Simulation summary

## Mg2CdZnS4 in I-42m
LDA results
volume of the unit cell: 350.1 Å³
number of formula units Z: 2

## NaLiMn2S4 in Pm, No. 6
MACE-MPA-0 (machine-learned potential) results
cell volume: 175.2 Å³
number of atoms in the cell: 8
volume per atom: 21.90 Å³

## hafnium germanate (HfGeO4) in Cmmm, No. 65
PBE results
unit-cell volume (Z = 2): 134.5 Å³
volume per atom: 11.21 Å³

## germanium(IV) oxide (GeO2) in I41/amd, No. 141
rigid-ion Morse (force field) results
unit cell volume: 122.3 Å³
number of atoms in the cell: 12

## digallium tetrachloride (GaCl2) in Pnna, No. 52
r²SCAN+rVV10 results
cell volume: 630.2 Å³
number of atoms in the cell: 24

## MgMnW3N5 in P63mc
r2SCAN results
cell volume V: 199.4 Å³
number of atoms in the cell: 20
volume per atom: 9.970 Å³

## Gd3Ni6Al2 in Im-3m
r2SCAN results
unit cell volume: 708.4 Å³
number of formula units Z: 4

## cadmium dichloride (CdCl2) in R-3m, No. 166
LDA results
unit cell volume (hexagonal axes): 210.9 Å³
number of atoms in the cell: 9
volume per atom: 23.43 Å³

## In2Ga2AlAs5 in C2, No. 5
MACE-MPA-0 (machine-learned potential) results
volume of the conventional unit cell: 1040 Å³
number of atoms in the cell: 40
volume per atom: 26.00 Å³

## K3Ca2F7 in I4/mmm
r2SCAN results
unit cell volume: 430.8 Å³
number of atoms in the cell: 24
volume per atom: 17.95 Å³

## La2B4O9 in P-1
r2SCAN results
cell volume (Z = 2): 309.6 Å³

## CaMg2Zn3 in P4/mmm, No. 123
PET-OMAD-S (machine-learned potential) results
volume of the conventional unit cell (Z = 1): 115.0 Å³

## GdAlB4 in Cmmm, No. 65
PBE+U results
unit cell volume: 250.3 Å³
number of formula units Z: 4
volume per atom: 10.43 Å³

## CeZn in Pm-3m, No. 221
r2SCAN results
unit cell volume (2 atoms): 49.80 Å³

## PbSnO2 in P4/nmm, No. 129
rev-vdW-DF2 results
unit cell volume: 154.5 Å³
number of formula units Z: 2

## Ti6C2N in P42/mnm, No. 136
N12 results
unit cell volume: 223.4 Å³
number of formula units Z: 2